Zn2SeTe in Pm by PBEsol → cell volume V 99.86 Å³, number of atoms in the cell 4
La4Sb3N in I-42d by r2SCAN+rVV10 → cell volume V (32 atoms) 998.7 Å³, volume per atom 31.21 Å³
AlAgGeS4 in I-4 by PBEsol → unit cell volume (14 atoms) 306.8 Å³
Nb2SrO6 in Amm2 by r²SCAN → cell volume (18 atoms) 248.8 Å³
cubic perovskite MoCaO3 in Pm-3m by vdW-DF → unit cell volume (5 atoms) 63.82 Å³
Ta5Cr5N12 in P321 by MACE-MPA-0 (machine-learned potential) → unit cell volume (Z = 1) 222.1 Å³
Nb2ScO2N3 in Cmcm by r²SCAN → cell volume V 416.0 Å³, number of atoms in the cell 32
Pr2MnN2Cl2 in I4/mmm by MACE-MPA-0 (machine-learned potential) → cell volume V 253.7 Å³, number of formula units Z 2
NbInO3 in R-3 by r2SCAN+rVV10 → conventional cell volume (hexagonal axes) 504.3 Å³, number of formula units Z 6
FeRbO3 in R-3m by r²SCAN → volume of the unit cell (hexagonal axes, Z = 6) 411.8 Å³
In2NAs in Pmn21 by MACE-MPA-0 (machine-learned potential) → cell volume V (8 atoms) 173.4 Å³
As2Te2S in R3m by r2SCAN+rVV10 → cell volume (hexagonal axes, Z = 3) 375.9 Å³, volume per atom 25.06 Å³
HgIBr in Cmc21 by r2SCAN+rVV10 → cell volume V 427.9 Å³, number of atoms in the cell 12
CdCu2GeS3Te in Cm by PET-OMat-S (machine-learned potential) → unit-cell volume (16 atoms) 357.1 Å³
Zn3S2Se in Imm2 by PBEsol → conventional cell volume (Z = 2) 242.5 Å³
TiMo2Ru3 in P-6m2 by PBEsol → unit cell volume (Z = 1) 86.07 Å³
MoAlN2 in P-3m1 by MACE-MPA-0 (machine-learned potential) → volume of the unit cell 37.46 Å³, number of atoms in the cell 4, volume per atom 9.366 Å³
beta-GaS in P63/mmc by PBEsol+D3 → volume of the conventional unit cell 166.9 Å³, number of atoms in the cell 8
CrCoTe6 in R-3 by r²SCAN → cell volume V (hexagonal axes, Z = 3) 610.6 Å³
SnNb2GeO8 in Cmm2 by PET-MAD-S 1.6 (machine-learned potential) → cell volume 293.2 Å³, number of formula units Z 2
RhW4V5 in P4/mmm by r²SCAN → unit cell volume 142.8 Å³, number of atoms in the cell 10
NbGdSiN4 in Cmcm by r²SCAN → unit cell volume (28 atoms) 306.9 Å³
AlN in Fm-3m by SCAN+rVV10 → cell volume V 65.18 Å³, number of formula units Z 4, volume per atom 8.148 Å³
Ag4SnSb in P4/mmm by PBEsol → unit cell volume 117.1 Å³, number of atoms in the cell 6